Simulation summary

At the r2SCAN+rVV10 level, amorphous In$_{7}$Se$_{69}$Te$_{24}$ (remark: a learned potential made the glass) shows a mean Born charge (In) of 3.28 e, a mean Born charge (Se) of -0.75 e and a mean Born charge (Te) of 1.26 e.
At the r2SCAN+rVV10 with HSE06 band edges level, the point defect V$_{Sr}$ in ordered SrSe$_{0.2}$S$_{0.8}$ (space group C2/m, #12) (2a site (0, 0, 0), most favorable growth conditions for the defect) shows a formation energy with Fermi level at valence band top (charge +4) of 2.85 eV, a formation energy with Fermi level at valence band top (charge +3) of 2.68 eV, a formation energy with Fermi level at valence band top (charge +2) of 2.37 eV, a formation energy with Fermi level at valence band top (charge +1) of 3.38 eV, a formation energy with Fermi level at valence band top (charge 0) of 3.78 eV and a formation energy with Fermi level at valence band top (charge -1) of 3.78 eV.